Q: What does DFT (r2SCAN) give for EuSbO$_{2}$I in Cmcm, no. 63?
A: The distance to the next valence band of its spin is 0.00 eV and the distance to the valence top of the other spin is 2.68 eV.

Q: What does r2SCAN+rVV10 give for Tl$_{2}$AgHg$_{2}$Br$_{8}$ in C2/m, no. 12?
A: The field gradient Vzz (Tl) is -2.58 ×10²¹ V/m² and the field gradient's asymmetry (Tl) is 0.92.

Q: What does DFT (r2SCAN) give for aluminum monoxycarbide in I$\bar{4}$2d, no. 122?
A: The shear modulus is 88.9 GPa, the Young's modulus is 227 GPa, the Poisson ratio is 0.27, the density is 3.05 g/cm³, the hydrostatic bulk modulus is 166 GPa and the universal anisotropy index is 2.1.
In the lab, Al2CO (wurtzite type, P63mc) shows a density of 3.09 g/cm³ (X-ray density, x-ray diffraction).

Q: What does DFT (r2SCAN) give for vanadium beryllide in I4/mmm, no. 139?
A: The largest spin moment within a sphere is 0.81 μB.

Q: What does DFT (r2SCAN) give for Hf$_{4}$AuZn in P4/mmm, no. 123?
A: The permittivity at 633 nm (ε1) is 5.0 and the permittivity at 633 nm (ε2) is 24.

Task: estimate the DFT (r2SCAN) result for SrCu$_{2}$Ga$_{5}$(0 1 1) in Immm, no. 71 (top layer half a plane of Sr, then Ga).
Answer: surface energy 1.0 J/m²

Task: estimate the r2SCAN+rVV10 result for C24H30Cd2N2O10 in P-1.
Answer: formation energy -0.4 eV per atom

Q: What does DFT (r2SCAN) give for Ca$_{2}$Hf$_{2}$Ge$_{2}$O$_{9}$Cl in P1, no. 1 (intermediate defect pair) (remark: doubtful)?
A: The interaction energy of the pair (negative for attraction) is -2.960 eV.

Task: estimate the DFT (r2SCAN) result for BaPd$_{2}$SnSb in P4/nmm, no. 129.
Answer: permittivity at 633 nm (ε1) -7.5 and permittivity at 633 nm (ε2) 9.2

Task: estimate the r2SCAN + spin-orbit coupling result for Tl2PdI4 in P4/mmm.
Answer: r2SCAN gap with the coupling 0.48 eV

Q: What does DFT (r2SCAN) give for RhAsP in P2$_{1}$/c, no. 14?
A: The distance to the next valence band is 0.62 eV.

Q: What does DFT (r2SCAN) give for La$_{2}$AgF$_{8}$ in C2/m, no. 12?
A: The elastic constant (C11) is 117 GPa, the elastic constant (C12) is 52.7 GPa, the elastic constant (C13) is -3.0 GPa, the elastic constant (C22) is 125 GPa, the elastic constant (C23) is -5.9 GPa and the elastic constant (C33) is 69.8 GPa.

Task: estimate the r2SCAN with HSE06 band edges result for F-site S (SF) in titanite-type CaAlSiO$_{4}$F (optimal growth conditions for forming the defect) (remark: further charges may be stable).
Answer: formation energy with Fermi level at valence band top (charge +1) 2.39 eV, formation energy with Fermi level at valence band top (charge 0) 4.92 eV and formation energy with Fermi level at valence band top (charge -1) 7.83 eV

Q: What does DFT-PBEsol give for Cd$_{3}$Hg$_{2}$Se$_{2}$Te$_{3}$ in R3m, no. 160?
A: The bulk modulus is 45 GPa.

Q: What does hybrid DFT (HSE06) give for FePd$_{6}$Au$_{2}$ in C2/m, no. 12?
A: The calculated band gap is 0.0 eV.

Q: What does DFT (r2SCAN) give for MnRuGe in P$\bar{6}$2m, no. 189?
A: The magnetisation is 1.13 T and the spin polarisation at Fermi level is 48 %.

Q: What does r2SCAN+U give for cobalt carbonate in R$\bar{3}$c, no. 167?
A: The shear modulus is 62 GPa and the Young's modulus is 160 GPa.

Q: What does DFT (r2SCAN) give for Y$_{4}$Ni$_{2}$C$_{5}$ in Pmm2, no. 25?
A: The field gradient Vzz (Ni) is 4.78 ×10²¹ V/m², the field gradient's asymmetry (Ni) is 0.48, the quadrupole coupling size (Ni) is 18.7 MHz and the highest NQR line (Ni) is 9.71 MHz.

Task: estimate the r2SCAN+rVV10 result for AuInTe$_{2}$ in Pccm, no. 49.
Answer: calculated least direct gap 1.10 eV and calculated band gap with spin-orbit coupling 0.45 eV

Task: estimate the DFT (r2SCAN) result for Mg4Cu in P4/nbm.
Answer: formation energy 0.1 eV per atom

Task: estimate the DFT (r2SCAN) result for Hg$_{2}$Pb$_{2}$AsP$_{2}$Sb in C2, no. 5 (remark: without LO-TO splitting).
Answer: highest zone-center phonon 275 cm⁻¹

Task: estimate the DFT (r2SCAN) result for RhGeTe in P2$_{1}$, no. 4.
Answer: electron effective mass 0.91 electron masses

Task: estimate the DFT (r2SCAN) result for Nb$_{2}$Ru$_{3}$Ga in P4/mmm, no. 123.
Answer: unscreened plasma energy of free electrons 3.96 eV, least unscreened plasma energy over polarisations 1.44 eV, lowest plasmon 16.18 eV, sunlight absorbed by an opaque piece 43 %, daylight through a 10 nm film 14 % and width of hyperbolic range 0.15 eV

Q: What does r2SCAN+rVV10 give for Cmc21 Si2N2O(110) on P42/nmc HfO2(100), fit 2?
A: The work of separation is 2.54 J/m², the shortest distance across is 1.61 Å and the interface dipole is 1.50 eV.

Q: What does DFT (r2SCAN) give for LaMg2In2 in I4/mmm?
A: The volume is 27 Å³ per atom.

Q: What does HSE06 + spin-orbit coupling give for conduction electrons in stannite-type CZTSe?
A: The Seebeck coefficient at 900 K (doping 1e+18 per cm³) is -294 μV/K, the Seebeck coefficient at 900 K (doping 1e+19 per cm³) is -213 μV/K and the Seebeck coefficient at 900 K (doping 1e+20 per cm³) is -132 μV/K.

Task: estimate the r2SCAN+rVV10 result for indium(I) iodide in Cmcm, no. 63 (remark: without LO-TO splitting).
Answer: highest zone-center phonon 89 cm⁻¹

Q: What does r2SCAN+U give for Cu$_{3}$In$_{2}$(PO$_{4}$)$_{4}$ in P2$_{1}$/c, no. 14?
A: The Neel temperature is 13 K, the mean field temperature is 24 K, the Curie Weiss temperature is -13 K, the magnon bandwidth is 14 meV, the fastest magnon speed is 4.4 km/s and the slowest magnon speed is 1.6 km/s.

Task: estimate the r2SCAN+rVV10 result for K$_{2}$SrUTe$_{4}$ in P2/m, no. 10.
Answer: calculated least direct gap 0.60 eV

Task: estimate the DFT (r2SCAN) result for RbAm(CO$_{3}$)$_{2}$ in C2/c, no. 15.
Answer: volume 14 Å³ per atom

Task: estimate the DFT-PBEsol result for MnSbO$_{2}$I in P2$_{1}$/m, no. 11 (remark: not the ground state).
Answer: volume 20 Å³ per atom

Task: estimate the DFT (r2SCAN) result for V6Mn2Al in C2/m.
Answer: quadrupole coupling size (Al) 4.25 MHz and highest NQR line (Al) 1.16 MHz